Computed values

At the MACE-MPA-0 (machine-learned potential) level, a copper-for-chromium substitution in chromium gallium carbide MAX phase (site fraction 1/16) shows an energy of substitution of 1.66 eV.
At the PBEsol level, a gallium-for-mercury substitution (site 1 of 3) in Cd₅Hg₃Se₄Te₄ in Pm, no. 6 (site fraction 1/6) shows an energy of substitution of -0.02 eV.
At the r2SCAN+SOC level, a titanium-for-hafnium substitution in Hf₂Ga₂Al in P4/mbm, no. 127 (site fraction 1/16) (remark: doubtful: it includes the strain energy of another functional's geometry) shows an energy of substitution of 0.27 eV.
At the HSE06 level, a silver-for-iron substitution in Fe₃Ge in Pm3̄m, no. 221 (site fraction 1/24) (remark: doubtful) shows an energy of substitution of 1.16 eV.
At the r2SCAN level, Pb substituting for Al (site 4 of 5) in La2AgAl7 in P4mm (1 in 28) shows an energy of substitution of 1.01 eV.
At the r2SCAN+rVV10+SOC level, a silicon-for-germanium substitution in TiRuFeGe in F4̄3m, no. 216 (site fraction 1/8) shows an energy of substitution of -0.83 eV.
At the rev-vdW-DF2 level, a bismuth-for-niobium substitution in Hf₃NbN₄ in R3̄m, no. 166 (site fraction 1/4) (remark: doubtful: it includes the strain energy of another functional's geometry) shows an energy of substitution of 6.71 eV.
At the PBEsol level, Zr substituting for Ta in TiTaSn4 in I4/mcm (1 in 4) shows an energy of substitution of -0.60 eV.
At the r2SCAN level, a titanium-for-zirconium substitution in ZrCuGe in Pnma, no. 62 (site fraction 1/8) shows an energy of substitution of 0.68 eV.
At the r2SCAN level, a cobalt-for-nickel substitution in RhNiSi₂ in P4mm, no. 99 (site fraction 1/8) shows an energy of substitution of 0.56 eV.
At the r2SCAN+SOC level, In substituting for Mg in Mg3RhPd2Ga3 in P-62m (1 in 9) (remark: doubtful: it includes the strain energy of another functional's geometry) shows an energy of substitution of 0.40 eV.
At the r2SCAN level, a cobalt-for-lithium substitution (site 1 of 2) in Li₂BeSiTe₄ in I4̄, no. 82 (site fraction 1/8) shows an energy of substitution of 2.82 eV.
According to PBEsol, a strontium-for-tantalum substitution (site 1 of 2) in β-bismuth tantalate (site fraction 1/4) has an energy of substitution of 5.97 eV.
At the optB88-vdW level, a scandium-for-zirconium substitution (site 3 of 3) in Zr₃SSe₃Te₂ in P3m1, no. 156 (site fraction 1/12) (remark: doubtful: it includes the strain energy of another functional's geometry) shows an energy of substitution of -0.24 eV.
According to HSE06, Ga substituting for Zn in Mg3Pt3Zn2 in P63/mcm (1 in 8) (remark: doubtful) has an energy of substitution of -0.17 eV.
According to r2SCAN+rVV10, a chlorine-for-fluorine substitution (site 3 of 3) in Ge₂ZrF₈ in C2/m, no. 12 (site fraction 1/32) (remark: doubtful: the cells may differ in a second way, such as a distortion that only some of them made, so their differences needn't come from the stated change) has an energy of substitution of 1.94 eV.
At the r2SCAN level, a tellurium-for-sulfur substitution (site 2 of 2) in La₈As₃PS₄ in R3̄m, no. 166 (site fraction 1/8) shows an energy of substitution of 1.54 eV.
According to MACE-MPA-0 (machine-learned potential), Nb substituting for Ti in ZrTi2N in Cmmm (1 in 18) has an energy of substitution of 0.50 eV.
According to PBEsol, a fluorine-for-nitrogen substitution (next to 2 Nb and 3 Ta) in TaNbN₂ in P321, no. 150 (site fraction 1/18) has an energy of substitution of 2.11 eV.
According to r2SCAN+SOC, Si substituting for Sn in CaLa2CSn in P2/m (1 in 6) (remark: doubtful: it includes the strain energy of another functional's geometry) has an energy of substitution of 1.16 eV.
According to WC, Bi substituting for Te in rock-salt SnTe in Fm-3m (1 in 16) (remark: doubtful: it includes the strain energy of another functional's geometry) has an energy of substitution of 0.90 eV.
According to HSE06, a sulfur-for-tellurium substitution (site 2 of 2) in Ba₄SeTe₃ in Pmmm, no. 47 (site fraction 1/12) has an energy of substitution of -0.38 eV.
At the PBEsol level, a tin-for-lead substitution (site 1 of 4) in Pb₇Se₂Te₅ in P1̄, no. 2 (site fraction 1/14) shows an energy of substitution of 0.19 eV.
According to SevenNet-l3i5 (machine-learned potential), In substituting for Co in TaCo2 in Fd-3m (1 in 16) has an energy of substitution of 1.68 eV.